{"formula": "quadruple perovskite Mn₄Cu₃CeO₁₂", "xc": "r2SCAN+U", "density of electronic states at εF [per eV per atom]": 0.21}
{"formula": "Co₆TiGe₆", "sg": "P6/mmm, hexagonal", "xc": "r2SCAN", "density of electronic states at εF [per eV per atom]": 0.40}